Calculated properties

DFT (r2SCAN) gives LiCePu2S4 [P2/m] an ωp of 0.76 eV, a root mean square (RMS) electron velocity on the Fermi surface of 1.05 ×10⁵ m/s, a ρλ of 107 ×10⁻¹⁶ Ω m², a lowest free-carrier plasma energy of 0.44 eV, a largest principal plasma frequency of 1.00 eV and a product of bulk resistivity and mean free path (ρ0λ) along the optimal axis of 64.9 ×10⁻¹⁶ Ω m².

r2SCAN+rVV10 gives CsCePdS3 [P21/m] a reflectance (λ = 450 nm) of 22 %, a reflectance (λ = 550 nm) of 24 %, a reflectance (λ = 633 nm) of 22 % and a reflectance (λ = 650 nm) of 21 %.

r2SCAN+rVV10 predicts that a Ta2O5(110)/BaO2(001) stack has a work of separation of 0.94 J/m², a shortest film–substrate distance of 2.06 angstrom and a dipole-induced potential shift at the interface of 1.54 eV.

PET-OMAD-S (machine-learned potential) predicts that Ag2Ga2GeO6 [C2/m] (at 9 GPa) has a min. optical phonon freq. at Γ (imag. as negative) of 51.23 1/cm.